Simulation summary

Formula, Space group, Case, Theory, Remark, Result
monoclinic IrScCl6, "C2, #5", -, r2SCAN+rVV10, -, electron occupation of the 3d subshell per scandium atom 1.5; electron occupation of the 5d subshell per iridium atom 7.4; barycentre of the filled part of the Ir 5d band referenced to the valence band edge Ev -2.28 eV; electron occupation of the 3p subshell per chlorine atom 5.3; barycentre of the filled part of the Cl 3p band referenced to the valence band edge Ev -3.23 eV
hexagonal MoWTeSe3, "P-6m2, #187", -, r2SCAN+rVV10 and r2SCAN, -, "position of the strongest infrared absorption band 242 1/cm; intensity of the strongest IR band 138 km/mol; sum of IR intensities 228 km/mol; ωLO,max 350 1/cm"
MgCdGe2P3As, P1, +1.5% uniaxial strain along [010], PBEsol, doubtful, average ε∞ 11.93; isotropically averaged refractive index n(λ → ∞) 3.454
ScHf, P-6m2, (21-30) surface, r²SCAN, -, E_surf 1.70 J m-2
Pm-3m NbO(100) on P6/mmm YGa2(10-11), -, -, r2SCAN+rVV10, -, work of separation 2.57 J m-2; minimum distance across the interface d_min 2.61 angstrom; contact potential difference Φ(NbO) − Φ(YGa2) -0.83 eV
trigonal SbAl4BAs6, "P3m1, #156", -, r2SCAN+D3(BJ), -, density of states within about 0.4 eV of the Fermi energy 0.315 states/eV per atom
T-yttrium tantalate, "I4_1/a, #88", vacancy on the O sublattice, DD-RSH-CAM, further charges may be stable, (1+/2+) CTL above the VBM 4.25 eV; (1+/2+) CTL below the CBM 3.11 eV; (0/1+) CTL above the VBM 4.82 eV; (0/1+) CTL below the CBM 2.55 eV; (1-/0) CTL above the VBM 6.17 eV; (1-/0) CTL below the CBM 1.19 eV
CrS2, Pa-3, -, SevenNet-l3i5 (machine-learned potential), doubtful: it includes the strain energy of another functional's geometry, heat of formation -0.52 eV per atom
orthorhombic Sn8AuPd, "C222, #21", "SL with (m, n) = (1, 1)", r²SCAN, -, heat of formation -0.06 eV per atom
YSc3As4, Cmmm, -, r²SCAN, -, modulus of rigidity 59.5 GPa; Young's modulus 146 GPa; Poisson's ratio 0.23; ρ 5.04 g/cm^3; hydrostatic bulk modulus 88.5 GPa; A^U 0.37
Cr on AlGaAs2(001), -, -, r2SCAN with HSE06 band edges, this method failed a lab check: a barrier's change between two contacts on one III–V crystal; this method failed a lab check: a barrier's change between two nitrides or other such compounds on Si or Ge, n-type Schottky barrier height 0.93 eV; p-type Schottky barrier height 0.81 eV
trigonal MoCdLiF6, "P-31c, #163", -, r2SCAN+U shifted to the HSE06 gap, -, ordinary refractive index at 589 nm 1.60; c-axis refractive index at 589 nm 1.58